DFT results

* Ga₂NP (P3m1): DFT-PBEsol unit cell volume (4 atoms) 62.08 Å³
* ZrAg₂Au (I4/mmm): DFT-PBEsol unit cell volume 141.7 Å³, number of atoms in the cell 8
* Li2CuGe (F-43m): DFT-PBE unit cell volume 212.9 Å³, number of formula units Z 4
* Sc₃Sn (Pm3̄m): DFT-r2SCAN unit cell volume 91.67 Å³, number of formula units Z 1
* Ca₂(CN₂)F₂ (P3̄m1): HSE06+D3 unit cell volume 97.79 Å³, number of atoms in the cell 7
* Nb4CoBe (P4/mbm): DFT-r2SCAN unit cell volume 363.1 Å³, number of formula units Z 4, volume per atom 15.13 Å³
* RbCrReO6 (C2): r2SCAN+U unit cell volume 280.8 Å³, number of formula units Z 2
* NaCl-type praseodymium arsenide: r2SCAN+rVV10 unit cell volume 223.4 Å³, number of atoms in the cell 8